Formula  Symmetry  Case  Method  Remark  Result
Al0.8125Ga0.1875As0.4375P0.5625–AlxGa1−xAs (x = 0.1875) heterointerface on GaAs(001)  -  -  HSE06 with spin–orbit coupling  -  CBO (second layer relative to the first layer) 0.185 eV; VBO (first layer relative to the second layer) -0.549 eV; calculated band gap E_g of the first layer 1.90 eV; calculated band gap E_g of the second layer 1.53 eV
cubic InRh2Sc  No. 225  -  DFT-r2SCAN  -  imaginary part of the interband dielectric function at 0.5 eV 43; imaginary part of the interband dielectric function at 0.75 eV 44; imaginary part of the interband dielectric function at 1 eV 40; imaginary part of the interband dielectric function at 1.25 eV 33; imaginary part of the interband dielectric function at 1.5 eV 30; imaginary part of the interband dielectric function at 2 eV 12
tetragonal ordered ZnS0.5Te0.5  No. 115  -1.6% [001] uniaxial strain  Stillinger-Weber (force field)  -  E(ε) − E(0) 1.222 meV/atom; uniaxial tensile stress (negative in compression) -1.004 GPa
trigonal C12Ge6Ta9Ti4V5  No. 156  -  DFT-r2SCAN  the magnetic order is undecided  largest atomic magnetic moment 0.54 μ_B; J_s 0.07 T; abs((N_↑ − N_↓)/(N_↑ + N_↓)) at E_F 12 %; lowest energy among non-FM spin configurations, referenced to FM 1 meV per magnetic atom